DFT results

Q: What does PBEsol+D3(BJ) give for InAl3 (No. 65)?
A: The conventional cell volume is 143.0 Å³ and the number of formula units Z is 2.

Q: What does r2SCAN give for Na2PtTe2 (No. 36)?
A: The conventional cell volume is 549.4 Å³ and the number of atoms in the cell is 20.

Task: estimate the PET-OMAD-S (machine-learned potential) result for pyrite-type palladium diselenide.
Answer: conventional cell volume (12 atoms) 232.7 Å³

Q: What does PET-MAD-S 1.6+D3(BJ) (machine-learned potential) give for ε-iron monosilicide?
A: The conventional cell volume is 84.37 Å³ and the number of formula units Z is 4.

Q: What does r2SCAN give for SrCa2P2 (No. 164)?
A: The conventional cell volume is 142.9 Å³ and the number of atoms in the cell is 5.

Task: estimate the LDA result for MgZn2S2Se (No. 156).
Answer: conventional cell volume 123.6 Å³ and number of formula units Z 1

Q: What does r²SCAN+rVV10 give for Na2Mg2(C2O4)3·2H2O (No. 14)?
A: The conventional cell volume (Z = 2) is 606.5 Å³.

Q: What does PBE give for TiCl3 (R32)?
A: The conventional cell volume (hexagonal axes) is 601.0 Å³ and the number of formula units Z is 6.

Task: estimate the PET-OMat-S (machine-learned potential) result for TaTi5O12 (No. 12).
Answer: conventional cell volume 394.6 Å³ and number of formula units Z 2

Task: estimate the BEEF-vdW result for NiGa2S4 (C2/m).
Answer: conventional cell volume 290.3 Å³ and number of formula units Z 2

Task: estimate the PBEsol result for Ta7Nb12N20 (No. 187).
Answer: conventional cell volume (Z = 1) 413.8 Å³

Q: What does r²SCANh give for Bi3ScSi6O18 (No. 143)?
A: The conventional cell volume is 373.8 Å³, the number of atoms in the cell is 28 and the volume per atom is 13.35 Å³.

Q: What does LDA give for CsCO3 (No. 167)?
A: The conventional cell volume (hexagonal axes) is 644.6 Å³ and the number of atoms in the cell is 30.

Task: estimate the HSE12 result for Pb3ZnSTeSe2 (No. 38) (remark: doubtful: it relaxed to a cell whose proportions differ from the given one's by over 8%).
Answer: conventional cell volume 478.6 Å³ and number of atoms in the cell 16

Q: What does r2SCAN give for CoGa5O9 (P-3)?
A: The conventional cell volume is 283.8 Å³ and the number of formula units Z is 2.

Task: estimate the r²SCAN+rVV10 result for KNaGa2Ti4O12 (No. 15).
Answer: conventional cell volume 1010 Å³ and number of formula units Z 4

Task: estimate the r2SCAN result for HgSiSbAs (No. 24).
Answer: conventional cell volume (16 atoms) 435.8 Å³

Task: estimate the HISS result for Cu2HgGeS2Te2 (No. 5).
Answer: conventional cell volume 382.1 Å³ and number of atoms in the cell 16

Task: estimate the PBEsol result for Zn8Ga15WO32 (No. 166).
Answer: conventional cell volume (hexagonal axes) 1764 Å³ and number of formula units Z 3

Q: What does LDA give for SrHfBiSb5 (P4/mmm)?
A: The conventional cell volume is 211.9 Å³ and the number of atoms in the cell is 8.

Q: What does PBEsol give for ScBN2 (No. 187)?
A: The conventional cell volume (4 atoms) is 41.00 Å³ and the volume per atom is 10.25 Å³.

Q: What does rev-vdW-DF2 give for rock-salt barium telluride?
A: The conventional cell volume is 348.5 Å³ and the number of formula units Z is 4.

Q: What does LDA give for AgCuNiAl (No. 216)?
A: The conventional cell volume (16 atoms) is 202.0 Å³.

Q: What does r²SCAN+rVV10 give for Sr(SeCN)2 (No. 15)?
A: The conventional cell volume (28 atoms) is 565.3 Å³.

Task: estimate the r²SCAN+rVV10 result for half-Heusler HfCoSb (No. 216).
Answer: conventional cell volume (Z = 4) 217.0 Å³

Q: What does r2SCAN give for Ti2TaMo3Ru (No. 62)?
A: The conventional cell volume (28 atoms) is 437.4 Å³.

Task: estimate the r²SCAN+U result for MnFeRe2O8 (No. 2).
Answer: conventional cell volume (24 atoms) 266.9 Å³

Q: What does PBEsol give for Sc4O3S3 (No. 10)?
A: The conventional cell volume (Z = 1) is 153.0 Å³.

Q: What does SevenNet-l3i5 (machine-learned potential) give for ZrWN2 (No. 123)?
A: The conventional cell volume (4 atoms) is 45.52 Å³.

Q: What does OFR2 give for MnNi3Ga2 (No. 164)?
A: The conventional cell volume (Z = 1) is 70.44 Å³.

Task: estimate the r²SCAN+rVV10 result for CsScP2SeS6 (No. 5).
Answer: conventional cell volume 581.7 Å³, number of formula units Z 2 and volume per atom 26.44 Å³

Task: estimate the r2SCAN result for SrCa2Ga3Ge3H3 (No. 146).
Answer: conventional cell volume (hexagonal axes, 36 atoms) 649.7 Å³